{"formula": "alpha-SrSiO3", "xc": "r²SCAN0", "unit cell volume [Å³]": 883.2, "number of atoms in the cell": 60}
{"formula": "In2Ga2STe3", "sg": "Pm", "xc": "PET-MAD-S 1.6+D3(BJ) (machine-learned potential)", "unit cell volume (8 atoms) [Å³]": 245.0}
{"formula": "K2TiI2Br4", "sg": "#12", "xc": "r²SCAN+rVV10", "unit cell volume (18 atoms) [Å³]": 598.1}
{"formula": "RbNi2AlO6", "sg": "#162", "xc": "r²SCAN+rVV10", "unit cell volume [Å³]": 134.2, "number of atoms in the cell": 10, "volume per atom [Å³]": 13.42}
{"formula": "LaCoSi3", "sg": "I4mm", "xc": "r2SCAN meta-GGA", "unit cell volume (Z = 2) [Å³]": 167.4}
{"formula": "CdHg4Se5", "sg": "#119", "xc": "DFT (PBE)", "unit cell volume [Å³]": 612.6, "number of formula units Z": 2, "volume per atom [Å³]": 30.63}
{"formula": "UPdZn4", "sg": "#216", "xc": "mBEEF", "unit cell volume (24 atoms) [Å³]": 399.5}
{"formula": "Pb3SnTeSSe2", "sg": "C2/m", "xc": "SevenNet-0 (machine-learned potential)", "unit cell volume (Z = 4) [Å³]": 960.8}
{"formula": "fluorite TiO2", "xc": "r2SCAN meta-GGA", "unit cell volume (12 atoms) [Å³]": 110.8}
{"formula": "FeVO4", "sg": "#22", "xc": "DFT (PBEsol)", "unit cell volume [Å³]": 255.1, "number of formula units Z": 4}
{"formula": "double perovskite Sr2FeIrO6", "sg": "#12", "xc": "r2SCAN meta-GGA", "unit cell volume [Å³]": 243.2, "number of formula units Z": 2}
{"formula": "HgSn(BO3)2", "sg": "#148", "xc": "HSE06 hybrid DFT", "unit cell volume (hexagonal axes) [Å³]": 331.2, "number of formula units Z": 3, "volume per atom [Å³]": 11.04}
{"formula": "ReSnTeS2Se", "sg": "#8", "xc": "PET-OMAD-S (machine-learned potential)", "unit cell volume [Å³]": 566.5, "number of formula units Z": 4}
{"formula": "Ta2In", "sg": "I4/mmm", "xc": "r2SCAN meta-GGA", "unit cell volume (Z = 2) [Å³]": 114.8}
{"formula": "ordered SnS1.5Se0.5", "sg": "#156", "xc": "PET-MAD-S 1.6+D3(BJ) (machine-learned potential)", "unit cell volume [Å³]": 142.7, "number of atoms in the cell": 6}
{"formula": "PtSeTe", "sg": "#156", "xc": "PBE+D3(BJ)", "unit cell volume (9 atoms) [Å³]": 197.2}
{"formula": "PtRhCu10", "sg": "#12", "xc": "SevenNet-l3i5 (machine-learned potential)", "unit cell volume (Z = 2) [Å³]": 298.4, "volume per atom [Å³]": 12.43}
{"formula": "AlBN2", "sg": "#25", "xc": "rev-vdW-DF2", "unit cell volume [Å³]": 86.47, "number of formula units Z": 2, "volume per atom [Å³]": 10.81}
{"formula": "Zr3PdNiCuAl3", "sg": "#174", "xc": "DFT (PBEsol)", "unit cell volume [Å³]": 147.3, "number of formula units Z": 1}
{"formula": "HgTa4O11", "sg": "Ima2", "xc": "HSEsol", "unit cell volume (Z = 4) [Å³]": 782.1}
{"formula": "Zn2HfSiO6", "sg": "#146", "xc": "PBEsol+U", "unit cell volume (hexagonal axes) [Å³]": 288.5, "number of formula units Z": 3, "volume per atom [Å³]": 9.616}
{"formula": "BaCuGe2", "sg": "R-3m", "xc": "BLYP", "unit cell volume (hexagonal axes) [Å³]": 304.2, "number of formula units Z": 3, "volume per atom [Å³]": 25.35}
{"formula": "Ga2SeS", "sg": "#31", "xc": "DFT (PBE)", "unit cell volume [Å³]": 204.5, "number of formula units Z": 2}
{"formula": "Pd8Au3", "sg": "#12", "xc": "DFT (PBEsol)", "unit cell volume (Z = 2) [Å³]": 334.2}